First-principles data

ScCuAg (I4mm, No. 107) by DFT (r2SCAN) -> calculated E$_{g}$ 0.0 eV
ScInTeSe (Pc, No. 7), 2:2 superlattice by DFT (r2SCAN) (remark: doubtful: the gap is so narrow that the bands may be crossed or inverted) -> calculated E$_{g}$ 0.1 eV
ZrPt$_{2}$Se$_{6}$ (C2/m, No. 12) by hybrid DFT (HSE06) -> calculated E$_{g}$ 1.0 eV
Y$_{2}$AuMg (Fm-3m, No. 225) by hybrid DFT (HSE06) -> calculated E$_{g}$ 0.0 eV
Sr$_{2}$IrCd$_{2}$ (C2/m, No. 12) by PBEsol+SOC -> calculated E$_{g}$ 0.0 eV
bct Si (I4/mmm) by DFT-PBEsol (remark: doubtful: the gap is so narrow that the bands may be crossed or inverted) -> calculated E$_{g}$ 0.1 eV; vs measured: Si (diamond, Fd-3m): band gap 1.11 eV (298 K)
ordered ZnS$_{0.25}$Se$_{0.5}$Te$_{0.25}$ (I-42m, No. 121), -3% strain along the [001] axis, no transverse cell relaxation by r2SCAN0+SOC -> calculated E$_{g}$ 3.3 eV
ordered Mg$_{0.4}$Zn$_{0.6}$S(100) surface (I-4m2, No. 119), thickness t = 7.7 Å by hybrid DFT (HSE06) -> calculated E$_{g}$ 3.8 eV